DFT results

Task: estimate the r2SCAN result for ScHfCu2 (P4/mmm).
Answer: compression modulus 110 GPa

Q: What does optB86b-vdW give for ordered Sc0.5Al0.5N (P-4m2)?
A: The compression modulus is 166 GPa.

Task: estimate the HSE06 result for antimony at the bismuth position in BiSc2LiO6 (R3) (x_Sb = 25%).
Answer: calculated maximum gap around the Fermi energy 3.924 eV and calculated E_gap (HOMO-LUMO) 3.924 eV

Task: estimate the r2SCAN result for the neutral hafnium vacancy in Ga2Hf (I4_1/amd) (Hf-rich).
Answer: energy of formation with atoms fixed at their unrelaxed positions 2.53 eV

Task: estimate the r²SCAN+rVV10 with HSE06 band edges result for TaMoN (001) deposited on OsAl2 (001) (remark: this method failed a lab check: a barrier's change between two metals on one substrate).
Answer: n-type SBH 0.440 eV and p-type SBH 0.594 eV

Task: estimate the r2SCAN result for Al4GaCo2Zr (I4/mmm).
Answer: magnetic moment 0.06 μB per atom

Task: estimate the PET-MAD-S 1.6 (machine-learned potential) result for IrMo (P-6m2).
Answer: softest optical mode frequency at q = 0 (negative if unstable) 138.5 cm⁻¹

Task: estimate the r²SCAN+rVV10 result for Pnma MoO3(100) on F-43m GaAs(110).
Answer: work per unit area to separate the interface into two free surfaces 0.411 J m-2, smallest cross-interface atomic separation 2.01 Å and interface dipole potential 1.23 eV

Task: estimate the r2SCAN result for a (10-1)-oriented surface of AgNiCa3 (P2_1/m) (terminated by CaAg over Ca).
Answer: Ca surface-atom displacement along the outward normal, referenced to the slab center -0.07 Å and Ag surface-atom displacement along the outward normal, referenced to the slab center -0.18 Å

Q: What does r2SCAN give for HgBaRb2F8 (P2/m)?
A: The hull distance is 81 meV atom⁻¹, the cohesive energy (E_coh) is 3.39 eV/atom, the crystal density is 4.81 g/cc and the spin-orbit-corrected formation energy per atom is -2.482 eV/atom.

Q: What does r2SCAN give for ordered Ga0.5Al0.5N (P3m1)?
A: The donor level depth E_C − E_D (hydrogenic model) is 46.6 meV, the effective Bohr radius of a hydrogenic donor is 17.2 Å and the static relative permittivity ε_r screening a point charge is 8.9.

Q: What does r²SCAN+rVV10 give for C22H26CdCl2N6O12 (P-1)?
A: The d_NN(H–O) is 0.97 Å, the d_NN(H–C) is 1.08 Å, the d_NN(N–C) is 1.33 Å, the distance between nearest carbon atoms is 1.35 Å, the d_NN(O–Cl) is 1.45 Å and the d_NN(N–Cd) is 2.30 Å.

Q: What does r2SCAN give for La2CaO4 (Fd-3m)?
A: The compression modulus is 96 GPa.

Q: What does PBE0 give for a defect pair of nitrogen at the oxygen position and hafnium at the germanium position in α-quartz germanium dioxide?
A: The (1+/0) donor level above the valence band is 2.57 eV and the (0/1-) acceptor level above the valence band is 4.02 eV.

Task: estimate the r2SCAN result for CuCoPt4Ru2 (C222) (remark: doubtful: it includes the strain energy of another functional's geometry).
Answer: ΔH_f 0.03 eV/atom

Task: estimate the r²SCAN+rVV10 result for TlCu2TaTe4 (C2).
Answer: compression modulus 24 GPa

Task: estimate the SevenNet-l3i5 (machine-learned potential) result for GaCo3Mg2 (R-3m) ((0001) biaxial strain, ε = +1%).
Answer: softest optical mode frequency at q = 0 (negative if unstable) 101.0 cm⁻¹

Q: What does r2SCAN give for CoNa2Se2 (Ibam) (evaluated at temperature T = 300 K)?
A: The lattice heat conductivity is 1.3 W m⁻¹ K⁻¹, the κ_L (isotopically pure) is 1.3 W m⁻¹ K⁻¹, the phonon thermal conductivity for a grain size of 100 nm is 1.0 W m⁻¹ K⁻¹, the phonon thermal diffusivity is 0.76 mm²/s, the volumetric heat capacity at constant volume is 1.73 MJ/(m³ K) and the heat-capacity-weighted anharmonic linewidth (% of frequency) is 4.4.

Q: What does r²SCAN with HSE06 band edges give for the oxygen vacancy in AlCaSiO4F (C2/c) (Wyckoff site 8f, x = 0.2, y = 0.43, z = 0.91) (remark: further charges may be stable)?
A: The emission FWHM at room temperature for electron capture in charge state +1 is 0.86 eV.

Q: What does r²SCAN+rVV10 give for amorphous Sb39Ge8Te53 (remark: a learned potential made the glass)?
A: The specific heat capacity in the harmonic approximation at 500 K is 0.205 J/(g K) and the specific heat capacity in the harmonic approximation at 600 K is 0.205 J/(g K).

Q: What does PBEsol give for Co10VTa5 (Immm) ((001) biaxial strain, ε = -1.5%)?
A: The magnetic moment is 0.00 μB per atom.

Q: What does HSE06 give for CuAg2Mo2 (I4mm) (under an applied pressure of 8 GPa)?
A: The atomic volume is 14.6 Å³ per atom.

Q: What does r2SCAN give for ZrNiZn4 (Pmma)?
A: The ρλ along the worst axis is 22.1 ×10⁻¹⁶ Ω m².

Task: estimate the HSE06 result for HgIn2Se4 (mercury indium selenide) (P-42m) (remark: without LO-TO splitting).
Answer: highest optical phonon frequency at Γ 210 cm⁻¹

Q: What does r2SCAN give for AlB2P3 (P3m1) (at 8 GPa)?
A: The softest optical mode frequency at q = 0 (negative if unstable) is 113.3 cm⁻¹.

Task: estimate the PET-OMat-S (machine-learned potential) result for Fe2Pt6CuAg (Cm).
Answer: softest optical mode frequency at q = 0 (negative if unstable) 53.04 cm⁻¹

Task: estimate the r²SCAN+rVV10 result for Sn (100) on a Cu2SiS3 (010) substrate.
Answer: smallest cross-interface atomic separation 2.67 Å and interface dipole potential -1.09 eV

Q: What does HSE06 + spin-orbit coupling give for IrP2 (iridium diphosphide) (P2_1/c)?
A: The Seebeck coefficient at zero doping and 600 K with 1/τ(E) ∝ DOS(E) is 428 uV/K and the Seebeck coefficient at zero doping and 900 K with 1/τ(E) ∝ DOS(E) is 220 uV/K.

Task: estimate the r2SCAN result for As substituting for O (next to 1 Cu) in a sheet of Sn3CuO4 (25% As).
Answer: mean density of states in a window of roughly ±0.4 eV centred on E_F 0.254 states/eV per atom

Task: estimate the r²SCAN+rVV10 result for Sn (100) on a Ba2ZnAs2 (110) substrate, coincidence cell 2 (remark: this method failed a lab check: work of separation).
Answer: work per unit area to separate the interface into two free surfaces 0.708 J m-2

Q: What does r2SCAN give for AlNi4U (F-43m)?
A: The shear modulus of elasticity is 70.5 GPa, the Young modulus is 186 GPa, the lateral contraction ratio ν is 0.32, the crystal density is 10.3 g/cc, the modulus of hydrostatic compression is 174 GPa and the elastic anisotropy (universal index) is 0.18.

Q: What does HSE06 give for a (10-11)-oriented surface of Sr3Se2S (P-3m1) (terminated by a half-occupied layer of S over Sr, from the bulk band edges)?
A: The surface electron affinity (EA) is 2.29 eV.